DFT results

* Rb2ThBr4Cl2 (C2/m): r2SCAN+rVV10 shifted to the HSE06 gap E_onset (direct absorption, α = 1/μm) 5.61 eV, calculated offset of the absorption onset above the band gap 0.25 eV, E_onset (direct absorption, α = 10/μm) 5.79 eV, direct absorption coefficient at 589 nm 0.00 per μm, ideal solar cell efficiency for a 0.5 μm thick absorber with direct absorption only 0.0 %
* Hf4PN3 (P63/mmc): HSE06 calculated E_gap 0.00 eV
* intermetallic La3Fe2Au2 (C2/m): GGA-PBEsol ΔEf -0.36 eV per atom
* Sc2Ti4O11 (C2/m): optPBE-vdW cell volume per atom 12.2 Å³/atom
* CsK2OI (P4/mmm): r2SCAN+rVV10 shifted to the HSE06 gap calculated offset of the absorption onset above the band gap 0.55 eV, E_onset (direct absorption, α = 10/μm) 4.57 eV, direct absorption coefficient at 589 nm 0.75 per μm, ideal solar cell efficiency for a 0.5 μm thick absorber with direct absorption only 18.8 %
* Cs2LiGaF6 (P-3m1): r²SCAN mean Bader charge on cesium atoms 0.93 e, mean Bader charge on lithium atoms 0.91 e, mean Bader charge on gallium atoms 2.16 e, mean Bader charge on fluorine atoms -0.82 e
* PdAg3 (Pmmn): r²SCAN Pd 4d PDOS per atom integrated over occupied states 9.6, palladium 4d band centre (filled states only, Fermi level at zero) -2.09 eV, Ag 4d PDOS per atom integrated over occupied states 9.9, silver 4d band centre (filled states only, Fermi level at zero) -4.55 eV
* Nb5N6 (P63/mcm): r²SCAN average atomic basin volume of niobium from Bader analysis 10.8 Å^3, average atomic basin volume of nitrogen from Bader analysis 11.4 Å^3
* intermetallic Pd6AgBi (P4/mmm), N_i^{0}, 32-atom host supercell, chemical potentials taken from the elemental phases: OFR2 (remark: doubtful: it includes the strain energy of another functional's geometry) formation energy 1.77 eV
* BaZr(AsO4)2 (P-3): r²SCAN elastic shear modulus 27.4 GPa, E 64.6 GPa, Poisson ratio (ν) 0.18, theoretical density 4.47 g cm⁻³, bulk modulus of elasticity 31.9 GPa, elastic anisotropy (universal index) 1.1
* Rb2InLuS4 (P2/m): r²SCAN lowest zone-center optical phonon frequency (negative if imaginary) 59.60 cm-1, average ε∞ 4.867, isotropically averaged refractive index n(λ → ∞) 2.206
* TiIrSbO6 (P42nm): HSE06 calculated E_gap 2.14 eV
* celestine (strontium sulfate): HSE06 calculated E_gap 8.21 eV
* Cs3RbN6I2 (P4): r2SCAN+D3(BJ) average ε∞ 2.799, isotropically averaged refractive index n(λ → ∞) 1.673, birefringence n∥ − n⊥ relative to the optic axis -0.106
* wurtzite AlN (P63mc), B on Al's site next to a vacancy of N: HSE06 (remark: B_Al–v_N can rearrange into a lower defect) defect magnetic moment μ in the q = +3 state 0 μ_B, defect magnetic moment μ in the q = +2 state 1 μ_B, defect magnetic moment μ in the q = +1 state 0 μ_B, defect magnetic moment μ in the q = 0 state 1 μ_B, defect magnetic moment μ in the q = -1 state 0 μ_B
* K2NpSnO6 (potassium neptunium tin oxide) (Fm-3m): r²SCAN distance between the nearest neptunium and oxygen atoms 2.06 Å, distance between the nearest tin and oxygen atoms 2.07 Å, distance between the nearest potassium and oxygen atoms 2.92 Å